According to PBEsol, Pt6GaGe (I-42m, tetragonal) has a density of states N(E) averaged over approximately EF ± 0.4 eV of 0.467 states/eV per atom.
At the HSE06 level, a B vacancy (V_B) in Ca3SbBO3 (P63/mmc, hexagonal) shows a (2-/3-) charge transition level above the VBM of 0.97 eV and a (2-/3-) charge transition level below the CBM of 1.93 eV.
At the r2SCAN level, (NH4)2NaAgZn4F12 (Pm, monoclinic) shows a ΔHf of -1.81 eV/atom.
At the r2SCAN with HSE06 band edges level, Li on Sr's site in SrZr4(PO4)6 (R-3) (remark: further charges may be stable) shows a zero-phonon line (ZPL) for electron capture at q = 0 of 5.03 eV, a Franck–Condon shift for electron capture at charge 0 of 1.62 eV, an avg. phonon energy (e⁻ capture at q = 0) of 79 meV, a lower-bound estimate of the Huang–Rhys parameter S for electron trapping in charge state 0 of 20.4, a classical barrier height Eb for radiationless electron capture at defect charge 0 of 1.80 eV and a peak emission energy Eem for electron capture at charge 0 (if radiative) of 3.41 eV.
According to r2SCAN, ScNbSb (Pnma) has a theoretical band gap of 0.00 eV.
According to r2SCAN, K5Y2Si4O13F (P21/m) has an electric field gradient Vzz at F of 3.57 ×10²¹ V/m² and a fluorine electric field gradient (EFG) asymmetry parameter of 0.15.
At the r2SCAN level, Th (Im-3m) shows a DOS at the Fermi level (SOC included) of 1.33 per eV per atom.
At the r2SCAN+rVV10 level, Rb3BP2 (C2/c, monoclinic) shows a B/G of 2.23, a longitudinal sound velocity of 3.34 km s⁻¹, a sound velocity vT (shear mode) of 1.77 km s⁻¹, an average sound speed v_avg of 1.98 km s⁻¹, a T_Debye of 186 K and a κph,min of 0.38 W/mK.
According to r2SCAN, Rh2NbIn (Fm-3m, cubic) has a Curie temperature of 149 K, a mean-field transition temperature TMF of 179 K, an asymptotic Curie temperature of 179 K and a spin-wave bandwidth of 387 meV.
At the r2SCAN level, Y3Sb2Te (P-3m1, trigonal) shows a ΔHf of -1.51 eV/atom.
According to r2SCAN+rVV10, K6Sn3As5 (Pmmn, orthorhombic) has an energy above the hull (EAH) of 0.0 meV/atom, a cohesive energy of 2.80 eV/atom, a calculated density of 3.74 g cm⁻³ and a formation energy per atom including spin-orbit coupling of -0.569 eV/atom.
According to r2SCAN, Ho3Cu4Sn4 (Immm, orthorhombic) has a reflection dip wavelength λ_dip of 600 nm and a R at the reflectance dip of 45 %.
According to r2SCAN, Lu7YO12 (I212121, orthorhombic) has a powder SHG coefficient of 0.12 pm/V, a maximum second-order NLO coefficient d for co-polarized fundamental and SH waves of 0.16 pm/V and a Miller's delta of 0.005 pm/V.
According to r2SCAN+rVV10, CuS2F (C2221, orthorhombic) (for T = 300 K) (remark: metallic, and in good metals electrons carry most of the heat; the lattice part leaves out scattering by electrons, so may be too high) has a κph of 1.5 W/mK, a lattice thermal conductivity κl in the absence of isotopic disorder of 1.5 W/mK, a phonon thermal conductivity κph in grains of size 100 nm of 1.2 W/mK, a phonon thermal diffusivity Dph of 0.65 mm²/s, a constant-volume heat capacity of 2.31 MJ/(m³ K) and a specific-heat-weighted anharmonic phonon linewidth in percent of frequency of 5.2.
At the r2SCAN level, ScPt2ZnGa2 (P-3m1) shows a mean net atomic charge of Sc from Bader analysis of 1.66 e, a mean net atomic charge of Pt from Bader analysis of -1.46 e, a mean net atomic charge of Zn from Bader analysis of 0.43 e and a mean net atomic charge of Ga from Bader analysis of 0.42 e.
At the r2SCAN shifted to the HSE06 gap level, Ba2NbN3 (Cmce, orthorhombic) shows a photon energy at which the direct absorption coefficient reaches 1 μm⁻¹ of 3.07 eV, a theoretical absorption edge offset above Eg of 0.16 eV, a photon energy at which the direct absorption coefficient reaches 10 μm⁻¹ of 3.38 eV, a direct optical absorption coefficient α at λ = 589 nm of 0.00 per μm and a limiting efficiency of a 0.5-micrometre-thick solar cell based on the direct absorption spectrum of 4.6 %.
At the r2SCAN+rVV10 level, CsLiTlSb (R3m, rhombohedral) shows an in-plane (ab) hole effective mass of 0.74 m0 and a mh* (∥ c) of 0.27 m0.
According to HSE06, CdZn6Se7 (R3m, rhombohedral) (+0.75% isotropic strain within the (0001) plane) has a lattice constant a of 4.100 Å, a unit cell dimension c of 69.77 Å, a calculated density of 5.185 g cm⁻³, an average nearest-neighbour interatomic distance of 2.479 Å, a d_min(Se–first shell) of 2.462 Å and a longest Se–neighbour distance in the first coordination sphere of 2.647 Å.
According to r2SCAN, Mg7Zn5 (C2/m, monoclinic) has a real permittivity ε′ at 633 nm of -39 and a dielectric loss factor ε″ at 633 nm wavelength of 28.
At the PBEsol+DMFT level, Ta4CoP(101) surface (P4/mcc, tetragonal) (slab thickness = 3.8 Å) shows a largest lasting magnetic moment of any d shell in the paramagnetic regime of 0.222 μ_B, a largest equal-time local magnetic moment of any d shell of 1.469 μ_B and a quasiparticle mass enhancement factor m*/mb of 1.096.
According to r2SCAN, CoNiRhPt (I-4m2, tetragonal) has an interband ε2 at 0.5 eV of 48, an interband ε2 at 0.75 eV of 33, an interband ε2 at 1 eV of 40, an interband ε2 at 1.25 eV of 40, an interband ε2 at 1.5 eV of 38 and an interband ε2 at 2 eV of 30.
At the r2SCAN level, La2NiIr2 (Immm) shows a calculated density of 11.40 g cm⁻³, an energy above the convex hull of competing phases of 43 meV/atom, a cohesive energy of 5.97 eV/atom and a density of states at the Fermi level of 0.43 per eV per atom.
At the r2SCAN level, Rb2PdF6 (P63mc) shows an average Rb vibrational frequency ωav of 80 1/cm, an average Pd vibrational frequency ωav of 273 1/cm and an average F vibrational frequency ωav of 297 1/cm.
According to r2SCAN, La2ScMg5 (I4/mmm) has a ΔHf of -0.06 eV/atom.
According to r2SCAN+rVV10, C10H10N4O (Cc, monoclinic) has an effective mass of holes in a direction inclined at 2° to [10−1] of 1.5 m0 and a hole eff. mass (22° from bc-plane normal) of 47 m0.
At the HSE06 level, Si2Se3S (Fmm2, orthorhombic) shows a theoretical band gap of 0.00 eV.
At the r2SCAN level, Cr3SnN (P-4m2, tetragonal) shows a 2p-projected electron count per N site in the occupied bands of 4.3 and a DOS-weighted average of E − EF over occupied N 2p states of -5.35 eV.
At the r2SCAN level, ZnSc4Se3 (Cmmm, orthorhombic) shows a volume-normalized absorption cross section of a small nanosphere in water (400–700 nm) of 27 μm²/μm³ and a volume-normalized absorption cross section of a small nanosphere in water (700–1350 nm) of 8.8 μm²/μm³.
According to the study of doping limits (r2SCAN+rVV10, against HSE06's band edges), Bi5CuS8 (C2, monoclinic) has a depth of the n-type pinning level below the bottom of the conduction band of -0.05 eV and a VBM-referenced Fermi energy at the hole-doping limit of 0.65 eV.
According to r2SCAN, YSc4N5 (R-3m, rhombohedral) (ε_[1-100] = +1%, uniaxial) has an E_strain of 1.215 meV/atom and a tension-positive uniaxial stress of 3.529 GPa.
At the r2SCAN level, Sc4Co3Ru (P4/mmm) shows a magnetization M of 0.00 μB per atom.
According to r2SCAN+rVV10, Mg2In2Te5 (P-3m1) (at 300 K) has a median velocity of phonons carrying heat along the worst-conducting direction of 1.0 km s⁻¹ and a median lifetime of the phonons responsible for heat conduction along the hardest heat-flow direction of 46 ps.